Zr4AlAs [P4/mcc, tetragonal], (101) slab, t_film = 6.3 Å by r2SCAN meta-GGA => mean distance to the nearest neighbour 2.760 Å, distance between the film's outermost nuclei 4.914 Å, shortest distance between two atoms 2.683 Å
La2PdAs2 [P63/mmc, hexagonal], (0001) slab, top layer a half layer of La, then PdAs by r2SCAN+rVV10 => work function 2.03 eV
CaBiAsO6 [P312, trigonal], ε_biax = -0.5% in the (11-20) plane by DFT-LDA => calculated smallest direct gap 1.852 eV
Ba2SrCu6Ga3 [C2/m, monoclinic] by r2SCAN meta-GGA => energy of formation -0.25 eV/atom
Nb2Ge [Pnma] by r2SCAN meta-GGA => electrons per atom (filled shells, Nb 4d) 4.3, band centre from the Fermi level (filled shells, Nb 4d) -2.42 eV, electrons per atom (filled shells, Ge 4s) 1.2, band centre from the Fermi level (filled shells, Ge 4s) -9.69 eV, electrons per atom (filled shells, Ge 4p) 2.9, band centre from the Fermi level (filled shells, Ge 4p) -3.67 eV
ordered Hg0.375Mg0.625S0.875Se0.125 [P3m1, trigonal], ε_biax = +1% in the (0001) plane by SevenNet-l3i5 (machine-learned potential) => volume 25.3 Å³/atom
C14H12BrClN2O4 [P21, monoclinic] by r2SCAN+rVV10 => nearest neighbours (H–N) 1.02 Å, nearest neighbours (C–H) 1.08 Å, nearest neighbours (C–O) 1.21 Å, nearest neighbours (C–N) 1.31 Å, nearest neighbours (C–C) 1.37 Å, nearest neighbours (C–Cl) 1.81 Å
amorphous Zr50Hf38La12 oxide by r2SCAN meta-GGA (remark: a learned potential made the glass) => static dielectric constant 20.9